- HoMgPS (space group P3m1), no spin: r2SCAN+rVV10 (remark: 4f levels left out) calculated Eg 1.73 eV
- CuGa2AsTe2 (space group I-4m2): r2SCAN+rVV10 and r2SCAN maximum squared thickness-shear coupling factor 0.4 %, max. e31,f (clamped film) 0.14 C m⁻², energy-harvesting figure of merit FOM_max 0.2 GPa
- MgSc2S4 thiospinel, fluorine substitutional on sulfur (F_S): r2SCAN with HSE06 band edges transition level ε(+/0) measured from the VBM 2.59 eV, transition level ε(+/0) measured down from the CBM 0.04 eV
- V3Ru (space group Immm): r2SCAN reflectivity for light of wavelength 450 nm 60 %, reflectivity for light of wavelength 550 nm 61 %, reflectivity for light of wavelength 633 nm 62 %, reflectivity for light of wavelength 650 nm 62 %
- Ba3Ga2O6 (space group I4/mmm), conduction electrons: HSE06 + spin-orbit coupling thermoelectric power at 900 K and a carrier density of 1e+18 cm⁻³ -547 uV/K, thermoelectric power at 900 K and a carrier density of 1e+19 cm⁻³ -350 uV/K, thermoelectric power at 900 K and a carrier density of 1e+20 cm⁻³ -163 uV/K
- NaTlTiO3 (space group C2/c): r2SCAN energy above the ground-state hull 19 meV/atom, atomisation energy per atom 5.08 eV atom⁻¹, D_calc 6.06 g cm⁻³, ΔEf with SOC -2.323 eV atom⁻¹
- Sr2ScBiO6 (space group R-3): r2SCAN formation energy -2.67 eV atom⁻¹
- BaAgBiSe3 (space group P2_1/m): r2SCAN+rVV10 single-axis rms displacement u_rms (Ag, 0 K) 0.050 Å, single-axis rms displacement u_rms (Ba, 0 K) 0.042 Å, single-axis rms displacement u_rms (Bi, 0 K) 0.038 Å, single-axis rms displacement u_rms (Se, 0 K) 0.045 Å
- SrMg2As2(10-12) surface (space group P-3m1), outermost layer a half-occupied layer of Sr, subsurface Mg, from the bulk band edges: HSE06 surface EA 1.70 eV
- Ag4P2S7 (space group C2/c), neutral vacancy on the phosphorus sublattice (V_P), P-rich: r2SCAN formation energy without structural relaxation 6.27 eV, ΔM_net 1 μB
- Pt2AgAu (space group R-3m): r2SCAN (remark: metallic, and in good metals electrons carry most of the heat) Pugh's ratio B/G 3.67, vl 3.86 km s⁻¹, shear-wave speed cs 1.73 km s⁻¹, mean sound speed 1.95 km s⁻¹, T_Debye 229 K, minimum lattice thermal conductivity κ_min 0.64 W/(m·K)
- Ti2Nb3N5 (space group C2/m), (001) surface, 4.8 Å film: r2SCAN+D3(BJ)-ATM N(E) within ~0.2 eV of EF 0.485 states/eV per atom
- cubic Laves phase TaCr2(1 1 0) surface, outermost layer Cr, subsurface TaCr: r2SCAN vacuum work function 4.18 eV
- Sc3AsSeS (space group Imm2), -0.5% biaxial strain in the (001) plane: MS-B86bl average volume per atom 19.7 A^3/atom
- Zn2Sb2O7 (space group C2/m): AK13 directionally averaged hole effective mass (harmonic mean) 3.198 mₑ
- 1T-NbSe2, +0.75% uniaxial strain along [1-100]: rVV10 (remark: without LO-TO splitting) highest Γ-point phonon frequency 287 1/cm
- SrAu2Ge2 (space group P4/nmm): r2SCAN unscreened plasma energy of the conduction electrons 5.01 eV, smallest eigenvalue of the unscreened plasma frequency tensor 4.12 eV, energy of the lowest plasmon mode 12.77 eV, plasmonic FOM (−Re ε/Im ε) at 633 nm 0.49, total solar absorptance of an opaque surface 37 %, luminous transmittance of a 10 nm thick film 37 %
- Pt5InSb (space group P4/mmm): r2SCAN average QTAIM charge of Pt -0.42 e, average QTAIM charge of In 1.17 e, average QTAIM charge of Sb 0.94 e
- Ag2IrCl2F4 (space group P-1): r2SCAN energy above the ground-state hull 0.0 meV/atom, atomisation energy per atom 3.35 eV atom⁻¹, D_calc 5.80 g cm⁻³, ΔEf with SOC -1.252 eV atom⁻¹
- LiRuF6 (space group P312), neutral interstitial fluorine (F_i), 24-atom cell: r2SCAN net spin magnetization integrated over the cell 8.001 μB, highest spin magnetic moment among all atomic sites 2.171 μB
- rutile GeO2 (space group P4_2/mnm): r2SCAN+rVV10 lattice contribution to the thermal conductivity at room temperature, maximized over direction (Boltzmann equation, r2SCAN functional) 65.06 W/(m·K)
- RbLaO2 (space group R-3m), conduction electrons: r2SCAN + spin-orbit coupling thermoelectric power at room temperature and a carrier density of 1e+18 cm⁻³ -548 uV/K, thermoelectric power at room temperature and a carrier density of 1e+19 cm⁻³ -351 uV/K, thermoelectric power at room temperature and a carrier density of 1e+20 cm⁻³ -167 uV/K, thermoelectric power at room temperature and a carrier density of 1e+21 cm⁻³ -46 uV/K
- NbIr (space group P4/mmm), zirconium substitutional on niobium (Zr_Nb), 1 in 16: r2SCAN N(E) within ~0.4 eV of EF 0.788 states/eV per atom
- Sr3Al8 (space group Immm): r2SCAN nearest-neighbour Al–Al distance 2.61 Å, nearest-neighbour bond length d(Sr–Al) 3.40 Å